r2SCAN+rVV10, with faces that PET-OMat relaxed and DFT didn't predicts that TiBe (Pm-3m) has an E_f of a 5 nm particle (ML-relaxed slabs, no DFT relaxation) of 0.068 eV per atom. r2SCAN+rVV10 gives Po₃RbScZn (Cmcm) a hole effective mass in the heaviest direction of 1.85 mₑ, a splitting between the top two valence bands at the VBM of 0.22 eV, a closest approach in energy of the next band to the lowest conduction band in the vicinity of the CBM of 0.06 eV and a minimum energy spacing between the highest and second-highest valence bands near the band edge of 0.13 eV. revPBE gives C₂SiTi (P3m1) (P3m1 atomic arrangement with 38% mixed pairs) a harmonic average of the effective mass of holes over crystal directions of 0.645 mₑ. DFT (PBEsol) gives GeN₂Zn (R3̄m) ((0001) in-plane biaxial strain of +1.2%) a conduction-band effective mass of 0.50 mₑ. DFT (PBEsol) gives rock-salt SrS (Fm-3m) (-1.2% uniaxial strain along [111]) a harmonic average of the effective mass of holes over crystal directions of 0.569 mₑ, a strain energy E_s of 0.852 meV/atom and a uniaxial stress σ (positive in tension) of -0.790 GPa. PET-OMat-S (machine-learned potential) gives As₂BGa (R3̄m) a volume per atom of 15.9 Å³ per atom. PET-OMat-S (machine-learned potential) predicts that rock-salt OSr (Fm3̄m) ((001) in-plane biaxial strain of -1%) has a strain energy E_s of 2.053 meV/atom and an average in-plane stress (σ_xx + σ_yy)/2 (tensile > 0) of -1.914 GPa. r2SCAN+rVV10 gives H₃NaO₃Zr₂ (R3m) a formation energy per atom of -1.97 eV per atom. SevenNet-0 (machine-learned potential) predicts that a neutral Se vacancy in Mo2SeTe3 (P3m1) (24-atom cell, from the pure elements) (remark: doubtful: it includes the strain energy of another functional's geometry) has an E_form of 2.82 eV. DFT (PBE) predicts that AlMg₂ (P6̄2m) (wavelength: 532, thickness: 10) has a minimum plasma frequency over polarization directions of 7.01 eV, a reflectivity R(λ = 532 nm) of 88 %, a plasmonic quality factor −ε_1/ε_2 at 532 nm of 2.61, a CIELAB lightness of 95, an a* of 0.00 and a b* (yellowness/blueness) of -1. r2SCAN+rVV10 gives Eu₂HgSe₄Sr (Cmmm) a mass per unit volume of 6.71 g/cm3, an energy above the lowest-energy combination of other phases of 88 meV/atom, a cohesive energy E_c of 4.03 eV per atom and a density of states at the Fermi energy of 0.82 per eV per atom. DFT (PBEsol) predicts that BInN₂ (P4̄m2) has a formation energy per atom of -0.11 eV per atom. DFT (r2SCAN) predicts that GeHf₂O₆ (C2/c) has a magnetization M of 0.00 μB per atom. DFT (r2SCAN) gives Ca₄La₂Ru (C2/m) a mass per unit volume of 3.40 g/cm3 and a cohesive energy E_c of 3.27 eV per atom. r2SCAN+rVV10 gives SiS2-type BeI₂ a mass per unit volume of 4.28 g/cm3, an energy above the lowest-energy combination of other phases of 13 meV/atom and a cohesive energy E_c of 2.90 eV per atom. In experiments on it, the density is 4.325 g/cm³ (orthorhombic, 298 K). In experiments on BeI2 (phase not stated), the cohesive energy is 179.9 kcal/mol, or 2.6 eV per atom. DFT (r2SCAN) predicts that Al₂OZr₆ (Fm3̄m) has a volume per atom of 19.2 Å³ per atom.